Formula; Symmetry; System; lab value; Method; Result
CaZn2Sb2; P-3m1; -; -; r2SCAN+rVV10; "vibrational entropy (50 K) 31.5 J/(mol K); vibrational entropy (100 K) 83.5 J/(mol K); vibrational entropy (200 K) 157.5 J/(mol K); vibrational entropy (298 K) 204.5 J/(mol K); vibrational entropy (600 K) 290.5 J/(mol K); vibrational entropy (1000 K) 353.5 J/(mol K)"
ZrV3Ru4; Im-3m; -; -; PBEsol+DMFT; electronic heat capacity coefficient γ 37.376 mJ/(mol K²)
Np2CsF8; C2/m; -; -; DFT-r2SCAN; "energy above hull 0.0 meV/atom; cohesive energy 5.44 eV/atom; states at Fermi level 0.80 per eV per atom; unenhanced Sommerfeld coefficient 20.7 mJ/(mol K²); density 6.91 g/cm³; formation energy with spin-orbit coupling -3.921 eV/atom"
Co2NiPt; Pmma; -; -; DFT-r2SCAN; "energy above hull 44 meV/atom; cohesive energy 5.02 eV/atom; states at Fermi level 0.75 per eV per atom; unenhanced Sommerfeld coefficient 7.04 mJ/(mol K²); density 12.88 g/cm³; formation energy with spin-orbit coupling -0.069 eV/atom"
TlSe-type In0.5Ga0.5Se; -; -; -; r2SCAN+rVV10; "energy above hull 86 meV/atom; cohesive energy 3.35 eV/atom; states at Fermi level 0.03 per eV per atom; unenhanced Sommerfeld coefficient 0.14 mJ/(mol K²); density 5.62 g/cm³"
alpha-nitrogen (N); -; -; -; r2SCAN+rVV10; "isochoric heat capacity (50 K) 1.91 k_B per atom; isochoric heat capacity (100 K) 2.33 k_B per atom; isochoric heat capacity (200 K) 2.45 k_B per atom; isochoric heat capacity (298 K) 2.48 k_B per atom; isochoric heat capacity (600 K) 2.55 k_B per atom; isochoric heat capacity (1000 K) 2.69 k_B per atom"
HfLa2O5; Cmcm; -; -; DFT-r2SCAN; "isochoric heat capacity (50 K) 33.6 J/(mol K); isochoric heat capacity (100 K) 80.8 J/(mol K); isochoric heat capacity (200 K) 138.4 J/(mol K); isochoric heat capacity (298 K) 164.8 J/(mol K); isochoric heat capacity (600 K) 189.6 J/(mol K); isochoric heat capacity (1000 K) 196.0 J/(mol K)"
CuMgO2; I41/amd; -; -; DFT-r2SCAN; "isochoric heat capacity (50 K) 7.6 J/(mol K); isochoric heat capacity (100 K) 28.8 J/(mol K); isochoric heat capacity (200 K) 62.0 J/(mol K); isochoric heat capacity (298 K) 78.4 J/(mol K); isochoric heat capacity (600 K) 93.6 J/(mol K); isochoric heat capacity (1000 K) 97.6 J/(mol K)"
PdAlSrGe2; I-4m2; -; -; PBEsol+DMFT; electronic heat capacity coefficient γ 2.890 mJ/(mol K²)
Al4RuCo2Pt; I4/mmm; -; -; PBEsol+DMFT; electronic heat capacity coefficient γ 8.120 mJ/(mol K²)
AlWO4; C2/m; -; -; r2SCAN, quasi-harmonic to first order, at constant pressure, with the electrons' part, if any; heat capacity at constant pressure at 300 K by r2SCAN 103.2 J/(mol K)
ordered Zr0.8Ti0.2N(110) surface; I4/m; 5.0-Å-thick slab; -; PBEsol+DMFT; electronic heat capacity coefficient γ 2.840 mJ/(mol K²)
HfBi2CaO6; R3; -; -; DFT-r2SCAN; "isochoric heat capacity (50 K) 49 J/(mol K); isochoric heat capacity (100 K) 103 J/(mol K); isochoric heat capacity (200 K) 175 J/(mol K); isochoric heat capacity (298 K) 208 J/(mol K); isochoric heat capacity (600 K) 237 J/(mol K); isochoric heat capacity (1000 K) 245 J/(mol K)"
Rh4TaMg3; R-3m; -; -; PBEsol+DMFT; electronic heat capacity coefficient γ 3.936 mJ/(mol K²)
ZrSiO4; I41/amd; -; linear thermal expansion coefficient = 4.5 10⁻⁶/K (zircon, 298 to 1273 K, mean), Grüneisen parameter = 0.99 (zircon, from thermal expansion, bulk modulus and specific heat, from elastic constants), heat capacity = 101 J/(mol K) (zircon, 293 to 323 K), standard entropy = 84 J/(mol K) (zircon, 298 K); PET-OMAD-S (machine-learned potential); "mean linear thermal expansion coefficient at 300 K 2.812 10⁻⁶/K; mean Grüneisen parameter at 300 K 0.684; heat capacity at constant pressure at 300 K 101.46 J/(mol K); entropy at 298.15 K 87.00 J/(mol K)"
inverse weberite MnGaF5·2H2O; -; -; -; r2SCAN+U; "isochoric heat capacity (50 K) 42 J/(mol K); isochoric heat capacity (100 K) 101 J/(mol K); isochoric heat capacity (200 K) 182 J/(mol K); isochoric heat capacity (298 K) 221 J/(mol K); isochoric heat capacity (600 K) 264 J/(mol K); isochoric heat capacity (1000 K) 283 J/(mol K)"
Sc2PS; P4/mmm; -; -; DFT-r2SCAN; "mean linear thermal expansion coefficient at 300 K 10.45 10⁻⁶/K; mean Grüneisen parameter at 300 K 1.619; heat capacity at constant pressure at 300 K 90.96 J/(mol K); entropy at 298.15 K 96.36 J/(mol K)"
Al4NiLa2Si2; I4/mmm; -; -; PBEsol+DMFT; electronic heat capacity coefficient γ 8.802 mJ/(mol K²)
C40 NbSi2; -; -; Sommerfeld coefficient = 3.45 mJ/(mol K²) (low-temperature specific heat); PBEsol+DMFT; electronic heat capacity coefficient γ 2.790 mJ/(mol K²)
BaPd4As2; Cmmm; -; -; DFT-r2SCAN; "energy above hull 37 meV/atom; cohesive energy 4.13 eV/atom; states at Fermi level 0.52 per eV per atom; unenhanced Sommerfeld coefficient 8.54 mJ/(mol K²); density 8.33 g/cm³"
ScFeCo2; R-3m; -; -; DFT-r2SCAN; "energy above hull 41 meV/atom; cohesive energy 4.76 eV/atom; states at Fermi level 0.66 per eV per atom; unenhanced Sommerfeld coefficient 6.24 mJ/(mol K²); density 6.68 g/cm³"
Zn2PtSc3; P-3m1; -; -; DFT-r2SCAN; "energy above hull 0.0 meV/atom; cohesive energy 4.19 eV/atom; states at Fermi level 0.64 per eV per atom; unenhanced Sommerfeld coefficient 9.06 mJ/(mol K²); density 7.06 g/cm³; formation energy with spin-orbit coupling -0.736 eV/atom"
InNiY; Pnma; -; -; DFT-r2SCAN; "energy above hull 19 meV/atom; cohesive energy 4.25 eV/atom; states at Fermi level 0.58 per eV per atom; unenhanced Sommerfeld coefficient 4.08 mJ/(mol K²); density 7.22 g/cm³"
Co5FeGe3; P63/mcm; -; -; PBEsol+DMFT; electronic heat capacity coefficient γ 29.394 mJ/(mol K²)